Computed values

Al₂BaCu (Cmcm) | r2SCAN | imaginary dielectric function ε_2 (interband only) at 0.5 eV 37 | imaginary dielectric function ε_2 (interband only) at 0.75 eV 24 | imaginary dielectric function ε_2 (interband only) at 1 eV 21 | imaginary dielectric function ε_2 (interband only) at 1.25 eV 16 | imaginary dielectric function ε_2 (interband only) at 1.5 eV 14 | imaginary dielectric function ε_2 (interband only) at 2 eV 17
CoP₈W (P3̄1c) | r2SCAN | imaginary dielectric function ε_2 (interband only) at 3 eV 19 | imaginary dielectric function ε_2 (interband only) at 5 eV 20
YMg10Ag2 (Fmmm) | r2SCAN | imaginary dielectric function ε_2 (interband only) at 3 eV 7.3 | imaginary dielectric function ε_2 (interband only) at 5 eV 1.8
Ta3Mn (P4/mmm) | r2SCAN | imaginary dielectric function ε_2 (interband only) at 0.5 eV 46 | imaginary dielectric function ε_2 (interband only) at 0.75 eV 24 | imaginary dielectric function ε_2 (interband only) at 1 eV 20 | imaginary dielectric function ε_2 (interband only) at 1.25 eV 26 | imaginary dielectric function ε_2 (interband only) at 1.5 eV 31 | imaginary dielectric function ε_2 (interband only) at 2 eV 23